{"formula": "Sr2P4O12·6H2O", "sg": "P-1", "xc": "DFT-r2SCAN", "effective mass of holes in a direction inclined at 14° to [1−10] [m₀]": 6.5, "valence-band hole effective mass at an angle of 5° to c [m₀]": 9.8, "effective mass of holes in a direction inclined at 22° to [110] [m₀]": 29}
{"formula": "Pa2TeO8", "sg": "C2/m", "xc": "DFT-r2SCAN", "elastic constant C44 [GPa]": 62.8, "elastic constant C55 [GPa]": 94.6, "elastic constant C66 [GPa]": 50.3, "elastic constant C15 [GPa]": -8.5, "elastic constant C25 [GPa]": 68.1, "elastic constant C35 [GPa]": 52.7}
{"formula": "CaAmV2O8", "sg": "I-4m2", "xc": "DFT-r2SCAN", "CBM effective mass [m₀]": 11.00}
{"formula": "I-42d CuGaSe2(110) on F-43m GaP(110)", "xc": "r2SCAN+rVV10", "work per unit area to separate the interface into two free surfaces [J m-2]": 1.56, "shortest film–substrate distance [Å]": 2.20, "dipole-induced potential shift at the interface [eV]": -0.00144}
{"formula": "Hf3ZnAl3Si2", "sg": "P-62m", "xc": "DFT-PBEsol", "elastic tensor component C33 [GPa]": 197.6, "elastic tensor component C44 [GPa]": 98.30, "VRH Poisson's ratio": 0.279, "longitudinal wave velocity of the polycrystalline aggregate [km s⁻¹]": 5.192, "isotropic aggregate VS [km s⁻¹]": 2.876, "elastic-constant Debye temperature TD [K]": 377.1}
{"formula": "Au4Zn3 intermetallic", "sg": "R-3m", "xc": "DFT-r2SCAN", "heat of formation [eV/atom]": -0.17}
{"formula": "strontium indium sulfide SrIn2S4", "sg": "Cccm", "xc": "r2SCAN+rVV10", "ratio of bulk modulus to shear modulus": 1.78, "longitudinal elastic wave velocity (vl) [km s⁻¹]": 4.08, "transverse sound velocity [km s⁻¹]": 2.31, "Debye velocity [km s⁻¹]": 2.57, "Debye temperature TD [K]": 259, "glass limit of κ_lat [W/(m·K)]": 0.56}
{"formula": "V2CoRh9 intermetallic", "sg": "P4/mmm", "xc": "DFT-r2SCAN", "plasma energy [eV]": 3.65, "square root of the mean-square Fermi velocity [×10⁵ m/s]": 3.19, "resistivity–mean free path product (ρλ) [×10⁻¹⁶ Ω m²]": 13.3, "minimum plasma frequency [eV]": 3.40, "largest principal plasma frequency [eV]": 3.76, "ρ0λ along the best axis [×10⁻¹⁶ Ω m²]": 12.3}